Computed values

compound  space group  system  theory  result
Pd₂PtSn  P4/mmm  biaxially strained by -4.5% in the (001) plane  hybrid DFT (HSE06)  density of states within about 0.2 eV of the Fermi level 0.159 states/eV per atom; mean Fermi velocity 3.871 10⁵ m/s; energy relative to the unstrained cell 63.56 meV/atom; mean in-plane stress, positive in tension -15.61 GPa
Sc₂PdCu  P4/mmm  -  r²SCAN+SOC  density of states within about 0.2 eV of the Fermi level 0.643 states/eV per atom; mean Fermi velocity 5.389 10⁵ m/s